First-principles data

DFT (r2SCAN) gives CuAs2O6 [C2/m] (at 600 K) a median speed (heat carriers along the best direction) of 3.2 km/s and a median lifetime (heat carriers along the best direction) of 3.9 ps.

DFT (r2SCAN) gives silver gold oxide (AgAu2O4) [No. 88] an effective density of valence states at 300 K of 2e+20 per cm³, a distance to the next valence band of its spin of 0.14 eV and a distance to the valence top of the other spin of 0.25 eV.

r²SCAN+rVV10 predicts that the Al(111)/MgF2(100) interface (remark: this method failed a lab check: a work of adhesion's change between two substrates) has a work of separation of 0.230 J/m², a work of adhesion (at most twice the metal's surface energy) of 0.230 J/m² and a contact angle of 141 degrees.

r²SCAN + spin-orbit coupling gives n-type carriers in orthorhombic SiP2 [No. 55] a Seebeck coefficient at 300 K (doping 1e+18 per cm³) of -533 μV/K, a Seebeck coefficient at 300 K (doping 1e+19 per cm³) of -338 μV/K, a Seebeck coefficient at 300 K (doping 1e+20 per cm³) of -167 μV/K and a Seebeck coefficient at 300 K (doping 1e+21 per cm³) of -58 μV/K.

hybrid DFT (HSE06) gives a vacancy–Mg defect pair (v_{Al}–Mg_{Al}) in rhombohedral LaAlO3 (remark: the host may rearrange around Mg_Al–v_Al(+2); the host may rearrange around v_Al(+2); a lower state of v_Al(+2) may be missing; a level of Mg_Al–v_Al may be missing) a binding energy (positive if they attract) (Mg_Al(0) + v_Al(+2) → Mg_Al–v_Al(+2)) of 0.92 eV.

r²SCAN-L predicts that the Mg-Au-Rh compound Mg2AuRh [No. 225] has a formation energy of -0.52 eV per atom.

DFT (r2SCAN) predicts that GaSnO2 [R-3m] has an absorption of a small sphere in water (400 to 700 nm) of 45 μm²/μm³ and an absorption of a small sphere in water (700 to 1350 nm) of 0.82 μm²/μm³.

DFT (r2SCAN) predicts that a Be2 C3 Si2(103) slab [No. 119] (remark: may be polar) has a surface energy of 2.80 J/m².

r²SCAN+rVV10 with HSE06 band edges gives an interstitial Cu atom in F7 P1 Sn1 [No. 1] (remark: further charges may be stable) a unpaired electrons (charge +3) of 2, a unpaired electrons (charge +2) of 1, a unpaired electrons (charge +1) of 0.00 and a unpaired electrons (charge -1) of 0.00.

DFT (r2SCAN) gives Li2Pd3P [R-3m] a resistivity times mean free path along worst axis of 17.3 ×10⁻¹⁶ Ω m².

DFT (r2SCAN) gives the Pd-Cu-Sn compound Pd2CuSn [No. 225] (at the lattice parameters of Ni2CuSn) a density of states within about 0.2 eV of the Fermi level of 0.310 states/eV per atom and a mean Fermi velocity of 10.83 10⁵ m/s.

PET-OMAD-S (machine-learned potential) predicts that the Ca-Pd-Cd compound Ca5PdCd4 [No. 123] has a lowest optical phonon at the zone centre (negative if imaginary) of 38.05 cm⁻¹.

HSE06 + spin-orbit coupling gives hole-type charge carriers in cubic Cs2AgInCl6 a Seebeck coefficient at 900 K (doping 1e+18 per cm³) of 735 μV/K, a Seebeck coefficient at 900 K (doping 1e+19 per cm³) of 537 μV/K, a Seebeck coefficient at 900 K (doping 1e+20 per cm³) of 338 μV/K and a Seebeck coefficient at 900 K (doping 1e+21 per cm³) of 138 μV/K.

DSH predicts that an Au-on-Mg substitution (site 3 of 3) in Mg4 S1 Te3 [No. 31] (1 out of 16) has a calculated widest gap near the Fermi level of 2.175 eV, a calculated gap between filled and empty levels of 1.399 eV, a net spin moment of the cell of 1 μB and a largest spin moment on one atom of 0.316 μB.

DFT (r2SCAN) predicts that terbium sulfide (Tb2S3) [No. 62] has an electronic permittivity of 7.26, an ionic permittivity of 11.4, a refractive index of 2.69, a birefringence of 0.042, a reflectance below the gap of 0.210 and an electronic polarisability of 17.6 Å³ per formula unit.

WC gives Sr2MnTaO6 [Fm-3m] a magnetic moment of 0.40 μB per atom.